First-principles data

We ran DFT-HSE06 on IrCoKS3 (P21/m, #11) and found that its computed Eg^dir is 2.16 eV and its computed electronic band gap Eg with SOC included is 2.13 eV.

We ran DFT-r2SCAN on CuNi3Zr4 (Pmm2, #25) and found that its mean atoms-in-molecules (AIM) charge on Zr is 1.43 e, its mean atoms-in-molecules (AIM) charge on Ni is -1.47 e and its mean atoms-in-molecules (AIM) charge on Cu is -1.33 e.